TiCrIr₆ in P4/mmm, no. 123
functional: DFT (r2SCAN)
unit cell volume: 112.3 Å³
number of formula units Z: 1
volume per atom: 14.03 Å³

Co₆BGe₂ in P-62m, no. 189
functional: DFT-PBEsol
volume of the unit cell: 93.33 Å³
number of atoms in the cell: 9

ErNiGa₅ in P4/mmm, no. 123
functional: SevenNet-0 (machine-learned potential)
unit-cell volume: 122.5 Å³
number of atoms in the cell: 7
volume per atom: 17.50 Å³

CuAu-ordered GaAlAs₂
functional: hybrid DFT (HSE06)
unit cell volume: 91.72 Å³
number of formula units Z: 1

ErAlN₂ in R-3m, no. 166
functional: DFT (r2SCAN)
cell volume (hexagonal axes): 133.3 Å³
number of atoms in the cell: 12
volume per atom: 11.11 Å³

C₄N₄Se in Cmcm, no. 63
functional: r²SCAN+rVV10
unit cell volume (36 atoms): 640.4 Å³

TaCo₂Ag in P4/mmm, no. 123
functional: DFT-PBE
volume of the conventional unit cell: 54.61 Å³
number of atoms in the cell: 4

Mg₃ZnSe₄ in P-43m, no. 215
functional: DFT (r2SCAN)
unit-cell volume: 202.4 Å³
number of formula units Z: 1
volume per atom: 25.30 Å³

Ba₆Pt₂Au in P-31m, no. 162
functional: r²SCAN+rVV10
unit cell volume (9 atoms): 413.7 Å³

Sc3MgIn in Cmcm
functional: DFT (r2SCAN)
cell volume V (Z = 4): 461.2 Å³

B2 ScAl in Pm-3m, no. 221
functional: RPBE
unit cell volume (Z = 1): 39.44 Å³

HfMo₂O₈ in R-3, no. 148
functional: r²SCAN+rVV10
cell volume V (hexagonal axes, 33 atoms): 581.5 Å³
volume per atom: 17.62 Å³

epsilon-Ti2N in P42/mnm
functional: PET-OMat-S (machine-learned potential)
unit cell volume (6 atoms): 74.65 Å³

Ag9Au5 in P3m1
functional: PET-OMAD-S (machine-learned potential)
conventional cell volume (14 atoms): 234.3 Å³
volume per atom: 16.74 Å³

ordered YZn₂Al₀.₅Ga₁.₅ in C222, no. 21
functional: DFT-PBEsol
conventional cell volume (20 atoms): 351.8 Å³
volume per atom: 17.59 Å³

TaNbSi4 in F222
functional: r²SCAN+rVV10
conventional cell volume: 348.5 Å³
number of formula units Z: 4
volume per atom: 14.52 Å³

InGa4N5 in P1
functional: PET-OMat-S (machine-learned potential)
unit cell volume (10 atoms): 125.4 Å³

CdMg₆S₇ in R3m, no. 160
functional: PET-MAD-S 1.6+D3(BJ) (machine-learned potential)
unit cell volume (hexagonal axes): 953.8 Å³
number of formula units Z: 3

In₃GaAl₂P₆ in P3m1, no. 156
functional: PET-OMat-S+D3(BJ) (machine-learned potential)
cell volume V: 273.5 Å³
number of formula units Z: 1
volume per atom: 22.79 Å³

rock-salt YAs
functional: PET-OMAD-S (machine-learned potential)
cell volume V (8 atoms): 190.0 Å³

GaAl₂BP₄ in Pm, no. 6
functional: hybrid DFT (HSE06)
cell volume (Z = 1): 144.0 Å³

La₆Pb₂C in Fm-3m, no. 225
functional: DFT (r2SCAN)
unit cell volume: 1102 Å³
number of formula units Z: 4

CaPb(BO₃)₂ in R-3, no. 148
functional: DFT (r2SCAN)
volume of the conventional unit cell (hexagonal axes, 30 atoms): 349.8 Å³
volume per atom: 11.66 Å³

YOF in Pbca, no. 61
functional: DFT (r2SCAN)
cell volume V: 330.7 Å³
number of formula units Z: 8

Ga2Al2As3P in R3m
functional: DFT (LDA)
volume of the unit cell (hexagonal axes, 24 atoms): 519.3 Å³
volume per atom: 21.64 Å³

rock-salt BaS in Fm-3m
functional: PET-OMat-S (machine-learned potential)
unit cell volume: 269.3 Å³
number of atoms in the cell: 8

Ba₂Pd₄Al₃ in Cmce, no. 64
functional: DFT (r2SCAN)
volume of the conventional unit cell: 752.0 Å³
number of atoms in the cell: 36

SrCd₂SbBi in Cm, no. 8
functional: DFT (r2SCAN)
unit cell volume (10 atoms): 317.5 Å³
volume per atom: 31.75 Å³

Ba₃Sr in P-6m2, no. 187
functional: DFT-PBEsol
unit cell volume: 225.8 Å³
number of formula units Z: 1

Ti3Pt in Pm-3n
functional: PET-OMat-S (machine-learned potential)
cell volume: 128.0 Å³
number of formula units Z: 2

CrC₂ in P6/mmm, no. 191
functional: DFT-PBEsol
remark: not the ground state
volume of the unit cell (Z = 1): 23.07 Å³

SrMg2Ge in Cmcm
functional: DFT (r2SCAN)
volume of the conventional unit cell: 407.2 Å³
number of formula units Z: 4